First-principles data

GaHfPt2 in Fm-3m, No. 225; r²SCAN; mean Bader effective charge QB of Pt: -1.24 e; mean Bader effective charge QB of Hf: 1.92 e; mean Bader effective charge QB of Ga: 0.56 e